First-principles data

r2SCAN run on BiSc4N2S in P-6m2 finished: energy above the convex hull = 134 meV/atom, cohesive energy = 5.57 eV per atom, total density of states (TDOS) at E_F = 0.53 per eV per atom, unrenormalised electronic heat capacity coefficient = 10.00 mJ/(mol K²), mass density = 5.82 g/cm^3, E_form (SOC) = -1.691 eV per atom
r2SCAN, harmonic, at constant volume run on BaS2 in I4/mcm, element: Ba finished: harmonic heat capacity at 298 K by r2SCAN = 69.6 J/(mol K)
r2SCAN run on Ca2Pd4Ga3Si in P-4m2 finished: energy above the convex hull = 41 meV/atom, cohesive energy = 4.12 eV per atom, total density of states (TDOS) at E_F = 0.51 per eV per atom, unrenormalised electronic heat capacity coefficient = 12.1 mJ/(mol K²), mass density = 6.69 g/cm^3
r2SCAN run on Zr3AlO in Cmcm finished: energy above the convex hull = 3 meV/atom, cohesive energy = 6.12 eV per atom, total density of states (TDOS) at E_F = 0.48 per eV per atom, unrenormalised electronic heat capacity coefficient = 5.70 mJ/(mol K²), mass density = 6.10 g/cm^3
r2SCAN run on amorphous Co49Ni27Hf16Ta8 (remark: a learned potential made the glass) finished: vibrational entropy (300 K) = 4.01 k_B per atom, zero-point energy = 32.1 meV/atom
r2SCAN run on Y4Ni3Cu in Pmm2 finished: energy above the convex hull = 3 meV/atom, cohesive energy = 4.63 eV per atom, total density of states (TDOS) at E_F = 0.71 per eV per atom, unrenormalised electronic heat capacity coefficient = 13.44 mJ/(mol K²), mass density = 6.06 g/cm^3
r2SCAN run on GeTa3S6 in P63/mcm finished: energy above the convex hull = 0.0 meV/atom, cohesive energy = 5.63 eV per atom, total density of states (TDOS) at E_F = 0.25 per eV per atom, unrenormalised electronic heat capacity coefficient = 5.9 mJ/(mol K²), mass density = 6.81 g/cm^3, E_form (SOC) = -1.075 eV per atom
PBEsol+DMFT run on TaZr2TiN2 in Amm2 finished: γ = 6.120 mJ/(mol K²)